PrCuO<sub>3</sub> (R-3c) (shear strain of +1.12% between the [11-20] and [0001] directions) was studied in DFT-HSE06 (remark: doubtful), where its magnetization M equals 0.4 μ_B/atom.
Within DFT-r2SCAN, Cu<sub>9</sub>Al<sub>7</sub>Te<sub>16</sub> (P-4) is found to have a magnetization M of 0.0 μ_B/atom.
MgMn2O3 (Immm) (on the lattice of MgCu2O3) was studied in r2SCAN+rVV10, where its magnetization M equals 1.7 μ_B/atom.
Within r2SCAN+D3(BJ), Ba2OsBiO6 (R-3) (+1.5% uniaxial strain along [1-100]) (remark: not the ground state) is found to have a magnetization M of 0.3 μ_B/atom.
Within r2SCAN+U, Ba5Ti8ReO23 (P1) is found to have a magnetization M of 0.0 μ_B/atom.
Within DFT-r2SCAN, Pa2ScB6C3 (P6/mmm) is found to have a magnetization M of 0.0 μ_B/atom.
GdLuCu2O2Te2 (P4mm) was studied in DFT-r2SCAN, where its magnetization M equals 0.0 μ_B/atom.
MgV<sub>2</sub>Ru<sub>3</sub> (P-3m1) was studied in DFT-r2SCAN, where its magnetization M equals 0.0 μ_B/atom.